1. amarantite (Fe₂O(SO₄)₂·7H₂O): r2SCAN+U+rVV10 shifted to the HSE06 gap refractive index at 589 nm in a direction 33° from the b axis 1.59, refractive index at 589 nm in a direction 33° from the a axis 1.66, n (λ = 589 nm, E at 5° to c) 1.67
2. lead lutetium telluride (PbLu₂Te₄) (P2/m): r2SCAN+rVV10 shifted to the HSE06 gap n (λ = 589 nm, E at 34° to c) 3.49, RI at 589 nm (along b) 3.58, refractive index at 589 nm in a direction 16° from the a axis 3.66
3. ErP3O9 (Cc): r2SCAN shifted to the HSE06 gap RI at 589 nm (along b) 1.56, refractive index approximately perpendicular to (001) at a wavelength of 589 nm 1.56, refractive index at 589 nm in a direction 6° from the a axis 1.57
4. C₁₂H₂₀AuF₆N₄Sb (P1̄): r2SCAN+rVV10 shifted to the HSE06 gap refractive index at 589 nm in a direction 17° from the a axis 1.54, n (λ = 589 nm, E at 15° to c) 1.74, refractive index at 589 nm in a direction 31° from the b axis 1.76
5. CrO(PO4) (Pnma): r2SCAN+U shifted to the HSE06 gap n_a(589 nm) 2.12, RI at 589 nm (along b) 2.05, refractive index along the c axis at 589 nm 1.97
6. alpha-BaP₂Zn₂: r2SCAN shifted to the HSE06 gap n_a(589 nm) 3.97, RI at 589 nm (along b) 3.60, refractive index along the c axis at 589 nm 3.96
7. sodium copper indium fluoride (Na₂CuInF₇) (Pnma): r2SCAN shifted to the HSE06 gap n_a(589 nm) 1.43, RI at 589 nm (along b) 1.45, refractive index along the c axis at 589 nm 1.42
8. TlBi2Cl7 (P-1): r2SCAN shifted to the HSE06 gap with spin–orbit coupling refractive index n for 589 nm light polarised nearly normal to the b–c plane 2.26, refractive index at 589 nm in a direction 5° from the b axis 2.29, refractive index approximately perpendicular to (001) at a wavelength of 589 nm 2.30
9. Cs2AuNbS4 (Fddd): r2SCAN+rVV10 shifted to the HSE06 gap n_a(589 nm) 2.56, RI at 589 nm (along b) 2.40, refractive index along the c axis at 589 nm 2.35
10. O₅PuSe (P2₁/m): r2SCAN+rVV10 shifted to the HSE06 gap refractive index at 589 nm in a direction 38° from the a axis 2.02, n (λ = 589 nm, E at 36° to c) 2.07, RI at 589 nm (along b) 2.08
11. LiNiInF6 (P42nm): r2SCAN+U shifted to the HSE06 gap n_o(589 nm) 1.50, refractive index along the c axis at 589 nm 1.53
12. cesium sodium actinium oxide (CsNaAc₂O₄) (Cmcm): r2SCAN shifted to the HSE06 gap n_a(589 nm) 1.91, RI at 589 nm (along b) 1.92, refractive index along the c axis at 589 nm 1.90
13. B₂O₆PaRb₂ (R3̄m): r2SCAN shifted to the HSE06 gap n_o(589 nm) 1.74, refractive index along the c axis at 589 nm 1.67
14. Ca2SnI6 (P-31m): r2SCAN+rVV10 shifted to the HSE06 gap n_o(589 nm) 2.33, refractive index along the c axis at 589 nm 2.27
15. CuNiSbSe3 (P212121): r2SCAN shifted to the HSE06 gap n_a(589 nm) 4.01, RI at 589 nm (along b) 4.52, refractive index along the c axis at 589 nm 4.84
16. Br₅Ca₃Cl (Cmmm): r2SCAN+rVV10 shifted to the HSE06 gap n_a(589 nm) 1.76, RI at 589 nm (along b) 1.75, refractive index along the c axis at 589 nm 1.78